At the DFT-LDA level, ZrMoN2 (space group P-3m1) shows a conventional cell volume of 42.70 Å³ and a number of formula units Z of 1. According to N12-SX, As8Sc3Y5 (space group R-3m, no. 166) has a conventional cell volume (hexagonal axes) of 1089 Å³, a number of atoms in the cell of 48 and a volume per atom of 22.68 Å³. At the r2SCAN meta-GGA level, Hg4Se3Te (space group R-3m, no. 166) shows a conventional cell volume (hexagonal axes) of 593.8 Å³ and a number of atoms in the cell of 24. At the PET-MAD-S 1.6 (machine-learned potential) level, C3SiZr4 (space group P63/mmc, no. 194) shows a conventional cell volume (16 atoms) of 236.3 Å³ and a volume per atom of 14.77 Å³. According to r2SCAN meta-GGA, FeGaGe2 (space group P4/nmm, no. 129) has a conventional cell volume of 134.1 Å³ and a number of formula units Z of 2. According to r2SCAN+U, CuMg3Ni2O6 (space group C2/m, no. 12) has a conventional cell volume (24 atoms) of 223.4 Å³. According to PET-OMAD-S (machine-learned potential), Cu4Cd3SnBi4 (space group P-43m) has a conventional cell volume of 268.7 Å³, a number of formula units Z of 1 and a volume per atom of 22.39 Å³. According to r2SCAN meta-GGA, Lu2CuO4 (space group I4/mmm) has a conventional cell volume of 163.8 Å³, a number of atoms in the cell of 14 and a volume per atom of 11.70 Å³. According to r2SCAN+rVV10, AuIn2Ni2 (space group P4/mbm, no. 127) has a conventional cell volume of 157.4 Å³ and a number of formula units Z of 2. At the r2SCAN meta-GGA level, Ca2SiZn (space group P21/m, no. 11) shows a conventional cell volume (Z = 2) of 197.5 Å³. At the r2SCAN meta-GGA level, AlNaSe4Si (space group I-4, no. 82) shows a conventional cell volume of 368.3 Å³, a number of atoms in the cell of 14 and a volume per atom of 26.31 Å³. According to r2SCAN meta-GGA, PbPd3S2Tl (space group R-3m, no. 166) has a conventional cell volume (hexagonal axes, Z = 3) of 430.1 Å³. According to DFT-LDA, GePdPtSi (space group Pmc21, no. 26) has a conventional cell volume of 121.7 Å³ and a number of atoms in the cell of 8. According to DFT (PBEsol), Hg2MgPd5 (space group I4/mmm, no. 139) has a conventional cell volume of 255.3 Å³ and a number of atoms in the cell of 16. According to DFT-LDA, SnPb2SiO8 (space group Immm) has a conventional cell volume of 284.3 Å³ and a number of formula units Z of 2. At the SevenNet-0 (machine-learned potential) level, BiSbY2Zr2 (space group I4mm, no. 107) shows a conventional cell volume of 313.8 Å³ and a number of formula units Z of 2.